Simulation summary

| compound | space group | functional | cohesive energy E_coh [eV atom⁻¹] | experiment |
|---|---|---|---|---|
| Cu2MnAl Heusler alloy | Fm-3m, no. 225 | r²SCAN | 3.88 | - |
| TlSe-type TlS | - | r²SCAN | 2.84 | - |
| klockmannite CuSe | - | r2SCAN+rVV10 | 3.58 | cohesive energy = 603 kJ/mol (heats of formation) |